| crystal | functional | remark | result |
|---|---|---|---|
| interface between Pd3B and AlGaN2(000-1) | r²SCAN with HSE06 band edges | this method failed its lab check | n-type Schottky barrier 1.88 eV; p-type Schottky barrier 2.30 eV |
| TiSi2(010) [Fddd] deposited on cubic LiCl(100) | r²SCAN+rVV10 with HSE06 band edges | this method failed a lab check: a barrier's change between two metals on one substrate | n-type Schottky barrier 3.45 eV; p-type Schottky barrier 4.45 eV |
| orthorhombic Mo2C(010) deposited on tetragonal Ba4Sb2O(101) | r²SCAN+rVV10 with HSE06 band edges | this method failed a lab check: a barrier's change between two metals on one substrate | n-type Schottky barrier 0.0590 eV; p-type Schottky barrier 0.897 eV |
| interface between TaN and ZnS(110) | r²SCAN with HSE06 band edges | this method failed a lab check: a barrier's change between two contacts on one III–V crystal; this method failed a lab check: a barrier's change between two nitrides or other such compounds on Si or Ge | n-type Schottky barrier 1.30 eV; p-type Schottky barrier 2.06 eV |
| interface between V3Si and c-BN(110) | r²SCAN with HSE06 band edges | this method failed its lab check | n-type Schottky barrier 3.13 eV; p-type Schottky barrier 2.66 eV |
| cubic FeCo(110) deposited on rock-salt MgO(100), fit 2 | r²SCAN+rVV10 with HSE06 band edges | this method failed a lab check: a barrier's change between two metals on one substrate | n-type Schottky barrier 3.32 eV; p-type Schottky barrier 3.37 eV |
| hexagonal V2AlC(0001) deposited on tetragonal Cu2CdSiTe4(001) | r²SCAN+rVV10 with HSE06 band edges | this method failed a lab check: a barrier's change between two metals on one substrate | n-type Schottky barrier 0.863 eV; p-type Schottky barrier 0.276 eV |
| Sr-terminated SrZrO3(010)–Zr(0001) interface | r²SCAN+rVV10 with HSE06 band edges | - | n-type Schottky barrier 0.71 eV |